Simulation summary

Task: estimate the PET-OMat-S (machine-learned potential) result for TaNbMn (Imma).
Answer: unit cell volume (Z = 4) 193.6 Å³

Q: What does PET-OMat-S (machine-learned potential) give for Ca4TeSe3 (Pm-3m)?
A: The conventional cell volume is 225.5 Å³, the number of formula units Z is 1 and the volume per atom is 28.19 Å³.

Q: What does HSE give for LiSiBO4 (I-4)?
A: The cell volume V (14 atoms) is 132.0 Å³.

Q: What does r2SCAN+D3(BJ) give for Zr3MoRu2Si3 (Amm2)?
A: The volume of the conventional unit cell is 285.5 Å³ and the number of atoms in the cell is 18.

Q: What does LDA give for Al3PAsSb (P3m1)?
A: The cell volume is 140.2 Å³ and the number of formula units Z is 1.

Task: estimate the GGA-PBE result for MgZnSe2 (R-3m).
Answer: volume of the unit cell (hexagonal axes) 246.3 Å³, number of atoms in the cell 12 and volume per atom 20.53 Å³

Q: What does r2SCAN+U give for NaHgNpBr6 (P312)?
A: The volume of the unit cell (9 atoms) is 288.4 Å³.

Task: estimate the r²SCAN result for GaPO4 (I-4).
Answer: volume of the unit cell 178.4 Å³, number of formula units Z 2 and volume per atom 14.87 Å³

Q: What does MACE-MPA-0 (machine-learned potential) give for ZrCo2As2 (P4/nmm)?
A: The volume of the conventional unit cell is 146.9 Å³ and the number of formula units Z is 2.

Q: What does r2SCAN+U+rVV10 give for AlCrCl6 (R3)?
A: The volume of the unit cell (hexagonal axes) is 531.1 Å³, the number of atoms in the cell is 24 and the volume per atom is 22.13 Å³.

Q: What does rev-vdW-DF2 give for W2Mo2GeSi7 (P4mm)?
A: The volume of the unit cell is 166.9 Å³, the number of atoms in the cell is 12 and the volume per atom is 13.91 Å³.

Q: What does r²SCAN give for Ca2Au3Al4Si2 (Cmmm)?
A: The cell volume is 429.7 Å³ and the number of formula units Z is 2.

Q: What does MS-PBEl give for GaAl3N3As (Pm)?
A: The unit cell volume (Z = 1) is 107.0 Å³ and the volume per atom is 13.37 Å³.

Task: estimate the r2SCAN0 result for CaHgO2 (R-3m).
Answer: cell volume V (hexagonal axes) 205.0 Å³ and number of formula units Z 3

Task: estimate the r2SCAN+rVV10 result for CuCdSbSe3 (P213).
Answer: unit cell volume (Z = 4) 668.9 Å³ and volume per atom 27.87 Å³

Task: estimate the PET-OMAD-S (machine-learned potential) result for alpha-OsP4.
Answer: unit cell volume (10 atoms) 152.7 Å³ and volume per atom 15.27 Å³

Task: estimate the r²SCAN result for CoNi2InSb (P3m1).
Answer: cell volume V 76.37 Å³, number of formula units Z 1 and volume per atom 15.27 Å³

Q: What does MACE-MPA-0 (machine-learned potential) give for CrPtSe2 (P-3m1)?
A: The volume of the conventional unit cell is 76.21 Å³ and the number of atoms in the cell is 4.

Q: What does r²SCAN give for HfTiNb2 (Fm-3m)?
A: The unit-cell volume is 298.9 Å³ and the number of atoms in the cell is 16.

Task: estimate the r²SCAN result for Ca4Nb2O9 (P-3c1).
Answer: volume of the unit cell 403.2 Å³ and number of atoms in the cell 30

Q: What does rVV10 give for SbBSe (R-3m)?
A: The volume of the unit cell (hexagonal axes) is 356.3 Å³ and the number of atoms in the cell is 18.

Task: estimate the BEEF-vdW result for OsSe2 (Pa-3).
Answer: cell volume V (12 atoms) 220.9 Å³

Task: estimate the GGA-PBE result for Hg5Se2Te3 (C2).
Answer: unit cell volume 687.7 Å³ and number of formula units Z 2

Q: What does r²SCAN give for AgCu2SbS4 (I-42m)?
A: The unit-cell volume is 333.3 Å³, the number of atoms in the cell is 16 and the volume per atom is 20.83 Å³.

Task: estimate the Stillinger-Weber (force field) result for Cd2SSe (P3m1).
Answer: volume of the conventional unit cell 104.9 Å³ and number of formula units Z 1

Task: estimate the r²SCAN result for Zr2TiN3 (Immm).
Answer: unit cell volume (Z = 2) 135.4 Å³

Q: What does GGA-PBEsol give for GeSnC (P3m1)?
A: The conventional cell volume is 108.3 Å³ and the number of formula units Z is 2.

Q: What does r2SCANh give for Zn8GaAl15O32 (R-3m)?
A: The cell volume (hexagonal axes) is 1579 Å³ and the number of formula units Z is 3.

Task: estimate the r²SCAN result for EuSbO2I (Cmcm).
Answer: unit cell volume (20 atoms) 437.8 Å³ and volume per atom 21.89 Å³

Q: What does r²SCAN give for C36 ZrFe2 (P6_3/mmc)?
A: The volume of the unit cell (24 atoms) is 359.5 Å³ and the volume per atom is 14.98 Å³.

Task: estimate the r²SCAN result for Cs2SiTe3 (C2/m).
Answer: volume of the conventional unit cell (Z = 4) 1107 Å³

Q: What does GGA-PBEsol give for InZn4Al2 (C2/m)?
A: The volume of the unit cell is 233.3 Å³ and the number of formula units Z is 2.